Calculated properties

r²SCAN+rVV10 predicts that Ag2 F8 Pb1 [C2/m, No. 12] has a shear modulus G of 10 GPa and an E of 28 GPa.

GGA-PBEsol gives a (100) slab of Mo1 Ni4 [I4/m, No. 87] (5.7 Å film) a surface energy of 3.25 J m⁻².

r²SCAN predicts that the (31-1) surface of MgGa2F6 [C2/c] (ending in half a plane of F over F, half a plane of F and F, from the bulk band edges) has an E_vac − E_CBM of 3.77 eV.

r²SCAN+D4 gives BiScTe3 [R3m] an E_exf per unit area of 19.2 meV/Å².

r²SCAN+rVV10 predicts that a (10-11) slab of Al1 N2 Zr3 [P6_3/mmc, No. 194] (remark: perhaps lowered by a distortion) has a surface energy of 2.04 J m⁻².

r²SCAN gives Hf2Rh3Al [P-3m1] an unscreened Drude plasma frequency ħω_p of 2.69 eV, a smallest eigenvalue of the unscreened plasma frequency tensor of 2.51 eV, a lowest-energy plasmon of 15.82 eV, an absorptance averaged over the solar spectrum in the opaque limit of 47 %, a light transmittance τv of a 10 nm layer of 36 % and a hyperbolic bandwidth of 0.00 eV.

r²SCAN+rVV10 predicts that Ba1 La1 Mn2 Se5 [P4/mmm, No. 123] has a shear modulus G of 16.8 GPa, an E of 45.7 GPa, a Poisson's ratio σ of 0.36, a ρ of 5.51 g/cm^3, a hydrostatic bulk modulus of 49.7 GPa and a universal anisotropic index of 2.1.

HSE06 gives Al1 H1 O5 Te1 [C2/c, No. 15] a theoretical energy gap of 3.63 eV.